At the r2SCAN meta-GGA level, YPtZn2Al (space group Imm2) shows a mean Bader basin volume (Y) of 15.7 Å³, a mean Bader basin volume (Pt) of 28.8 Å³, a mean Bader basin volume (Zn) of 18.0 Å³ and a mean Bader basin volume (Al) of 10.3 Å³. At the r2SCAN meta-GGA level, Fe6MnB2 (space group #71) shows a mean Bader basin volume (Mn) of 11.0 Å³, a mean Bader basin volume (Fe) of 10.9 Å³ and a mean Bader basin volume (B) of 8.6 Å³. According to r2SCAN meta-GGA, Zn2Ni2NbTi2 (space group #166) has a mean Bader basin volume (Ti) of 10.8 Å³, a mean Bader basin volume (Nb) of 16.1 Å³, a mean Bader basin volume (Ni) of 16.2 Å³ and a mean Bader basin volume (Zn) of 15.7 Å³. According to r2SCAN meta-GGA, CaNi3PdB (space group P6/mmm) has a mean Bader basin volume (Ca) of 12.4 Å³, a mean Bader basin volume (Ni) of 13.2 Å³, a mean Bader basin volume (Pd) of 18.6 Å³ and a mean Bader basin volume (B) of 7.8 Å³. According to r2SCAN meta-GGA, Ga2CuPd6 (space group #136) has a mean Bader basin volume (Pd) of 15.8 Å³, a mean Bader basin volume (Cu) of 10.5 Å³ and a mean Bader basin volume (Ga) of 11.6 Å³. At the r2SCAN meta-GGA level, Zn9Co4Zr11 (space group #65) shows a mean Bader basin volume (Zr) of 15.9 Å³, a mean Bader basin volume (Co) of 17.2 Å³ and a mean Bader basin volume (Zn) of 19.2 Å³. According to r2SCAN+rVV10, RbLuS2 (space group R-3m) has a mean Bader basin volume (Rb) of 26.4 Å³, a mean Bader basin volume (Lu) of 13.9 Å³ and a mean Bader basin volume (S) of 31.2 Å³. At the r2SCAN meta-GGA level, AlGaPdNi (space group #99) shows a mean Bader basin volume (Ni) of 15.1 Å³, a mean Bader basin volume (Pd) of 18.8 Å³, a mean Bader basin volume (Ga) of 12.3 Å³ and a mean Bader basin volume (Al) of 6.2 Å³. At the r2SCAN meta-GGA level, Ga4PtNi3 (space group #146) shows a mean Bader basin volume (Ni) of 12.3 Å³, a mean Bader basin volume (Pt) of 19.1 Å³ and a mean Bader basin volume (Ga) of 12.0 Å³. At the r2SCAN meta-GGA level, SnNbHf (space group #129) shows a mean Bader basin volume (Hf) of 17.4 Å³, a mean Bader basin volume (Nb) of 17.9 Å³ and a mean Bader basin volume (Sn) of 27.2 Å³. At the r2SCAN+U level, NpLa3O7 (space group #2) shows a mean Bader basin volume (La) of 18.9 Å³, a mean Bader basin volume (Np) of 15.8 Å³ and a mean Bader basin volume (O) of 15.2 Å³. At the r2SCAN meta-GGA level, Ga7Ba12O (space group #148) shows a mean Bader basin volume (Ba) of 36.0 Å³, a mean Bader basin volume (Ga) of 44.6 Å³ and a mean Bader basin volume (O) of 17.5 Å³. According to r2SCAN meta-GGA, CsAlF4 (space group Pnma) has a mean Bader basin volume (Cs) of 37.2 Å³, a mean Bader basin volume (Al) of 3.0 Å³ and a mean Bader basin volume (F) of 15.0 Å³. At the r2SCAN meta-GGA level, Pd3NiZrHf2As4 (space group #6) shows a mean Bader basin volume (Hf) of 13.7 Å³, a mean Bader basin volume (Zr) of 13.8 Å³, a mean Bader basin volume (Ni) of 13.0 Å³, a mean Bader basin volume (Pd) of 18.3 Å³ and a mean Bader basin volume (As) of 21.0 Å³. According to r2SCAN+rVV10, NbRbH2Cl8 (space group #2) has a mean Bader basin volume (Rb) of 28.9 Å³, a mean Bader basin volume (Nb) of 10.7 Å³, a mean Bader basin volume (H) of 3.7 Å³ and a mean Bader basin volume (Cl) of 31.5 Å³. According to r2SCAN+U+rVV10, TiCrIn2F8 (space group #2) has a mean Bader basin volume (In) of 24.6 Å³, a mean Bader basin volume (Cr) of 7.5 Å³, a mean Bader basin volume (Ti) of 8.0 Å³ and a mean Bader basin volume (F) of 13.4 Å³. At the r2SCAN meta-GGA level, LaYNiIr (space group Amm2) shows a mean Bader basin volume (La) of 22.6 Å³, a mean Bader basin volume (Y) of 16.1 Å³, a mean Bader basin volume (Ni) of 20.8 Å³ and a mean Bader basin volume (Ir) of 28.8 Å³. According to r2SCAN meta-GGA, Ga2PdHf2 (space group #127) has a mean Bader basin volume (Hf) of 15.4 Å³, a mean Bader basin volume (Pd) of 21.8 Å³ and a mean Bader basin volume (Ga) of 17.4 Å³. At the r2SCAN+U+rVV10 level, MnCO5 (space group #1) shows a mean Bader basin volume (Mn) of 10.0 Å³, a mean Bader basin volume (C) of 3.0 Å³ and a mean Bader basin volume (O) of 14.5 Å³. According to r2SCAN+U, CaBi2FeO6 (space group R3) has a mean Bader basin volume (Ca) of 11.6 Å³, a mean Bader basin volume (Bi) of 17.7 Å³, a mean Bader basin volume (Fe) of 8.1 Å³ and a mean Bader basin volume (O) of 14.1 Å³. According to r2SCAN meta-GGA, Zn3IrY4 (space group #123) has a mean Bader basin volume (Y) of 16.5 Å³, a mean Bader basin volume (Ir) of 29.4 Å³ and a mean Bader basin volume (Zn) of 26.6 Å³. At the r2SCAN meta-GGA level, Co3Ti2Ge2 (space group #160) shows a mean Bader basin volume (Ti) of 9.6 Å³, a mean Bader basin volume (Co) of 13.1 Å³ and a mean Bader basin volume (Ge) of 16.6 Å³. According to r2SCAN meta-GGA, ordered Ta0.5Nb0.5Mn (space group #123) has a mean Bader basin volume (Ta) of 14.8 Å³, a mean Bader basin volume (Nb) of 13.9 Å³ and a mean Bader basin volume (Mn) of 14.0 Å³. At the r2SCAN meta-GGA level, RuCa3N3 (space group #63) shows a mean Bader basin volume (Ca) of 12.8 Å³, a mean Bader basin volume (Ru) of 22.1 Å³ and a mean Bader basin volume (N) of 16.3 Å³.